First-principles data

Task: estimate the r2SCAN meta-GGA result for Cu3Ga [Pm-3m].
Answer: Bader volume averaged over Cu sites 11.9 Å^3 and Bader volume averaged over Ga sites 12.8 Å^3

Q: What does DFT (PBEsol) give for Hf3MnP4 [P3m1]?
A: The elastic constant C33 is 269.9 GPa, the elastic constant C44 is 140.3 GPa, the Poisson's ratio (Voigt–Reuss–Hill average) is 0.273, the polycrystalline longitudinal elastic wave velocity v_l is 5.533 km/s, the aggregate shear-wave velocity V_S is 3.090 km/s and the Debye temperature (elastic) is 407.3 K.

Task: estimate the r2SCAN+SOC result for Sc2Fe3Si [P63/mmc].
Answer: scandium orbital moment m_orb for S ∥ c -0.002 μ_B and m_L(Sc) with spins along the a direction -0.001 μ_B

Q: What does r2SCAN meta-GGA give for Gd3TaO7 [Pnma]?
A: The energy above the ground-state hull is 6 meV atom⁻¹, the cohesive energy is 7.25 eV atom⁻¹, the crystallographic density D_x is 8.42 g/cm3 and the ΔH_f (incl. SOC) is -3.624 eV atom⁻¹.

Task: estimate the mBJ result for CuGaTi2O6 [R3] ((10-10) in-plane biaxial strain of -3.6%) (remark: doubtful).
Answer: hole effective mass (harmonic mean over directions) 6.438 m_0

Task: estimate the r2SCAN meta-GGA result for La2ZnS4 [P21/m].
Answer: effective mass of electrons at an angle of 9° to the crystallographic a axis 0.44 m_0, electron effective mass along a direction 9° from the reciprocal axis c* 0.47 m_0 and electron effective mass m_e* along the b direction 0.55 m_0

Q: What does r2SCAN meta-GGA give for Rb2LaF6 [P-62m]?
A: The n(F 2p) per atom summed over filled states is 5.6 and the centroid of the occupied F 2p PDOS (E_F = 0) is -1.04 eV.

Task: estimate the HSE06 hybrid DFT result for K2AgIrCl6 [P-3m1] (-0.5% axial strain in the [1-100] direction).
Answer: wavenumber of the lowest-lying optical phonon at the Brillouin zone centre (negative if imaginary) -37.22 cm^-1

Task: estimate the Boltzmann equation in r2SCAN result for HgZnS2 [R3m].
Answer: r2SCAN BTE coherent share of κ_lat at 300 K 5.94 %, κ_L,max/κ_L,min (r2SCAN, 300 K) 1.69, r2SCAN phonon thermal conductivity κ_ph in the direction of poorest heat conduction at 300 K 1.18 W/mK, mean relative phonon linewidth at 300 K (r2SCAN) 4.6 % and average lattice thermal conductivity at 300 K from the Boltzmann transport equation with r2SCAN 1.72 W/mK

Q: What does r2SCAN+D3(BJ) give for NbSn2PtTe8 [P2/m]?
A: The calculated bandgap energy is 0.00 eV.

Task: estimate the r2SCAN+rVV10 with HSE06 band edges result for cubic LaCd (100) on cubic ZrCoBi (100) (remark: this method failed a lab check: a barrier's change between two metals on one substrate).
Answer: φ_Bn 0.29 eV and φ_Bp 1.00 eV

Q: What does r2SCAN meta-GGA give for the (001) surface of HoRh2Ge2 [I4/mmm] (ending in half a plane of Ho over Ge)?
A: The direction-averaged surface stress (tensile positive) is 0.4 N/m.